Computed values

We ran r2SCAN+rVV10 on GeNTe (No. 12) and found that its shear modulus is 11.7 GPa, its Young's modulus is 28.5 GPa, its Poisson ratio is 0.22, its density is 4.38 g/cm³, its hydrostatic bulk modulus is 11.6 GPa and its universal anisotropy index is 24.

When BiScTe3 (Pnma) is calculated with HSE06, the calculated band gap is 1.22 eV.

When Ba$_3$ScBi$_3$ (No. 64) is calculated with r2SCAN shifted to the HSE06 gap + SOC, the refractive index at long wavelengths is 3.10, the electronic permittivity is 9.64, the refractive index at 589 nm is 3.57, the birefringence at long wavelengths is 0.157, the birefringence at 589 nm is 0.345 and the onset of direct absorption at 1 per μm is 1.11 eV.

When Sr$_2$Pd$_4$SbAs$_3$ (No. 115) is calculated with r2SCAN, the nearest neighbours (Pd–As) is 2.49 Å, the nearest neighbours (Pd–Sb) is 2.65 Å and the nearest neighbours (Sr–Pd) is 3.35 Å.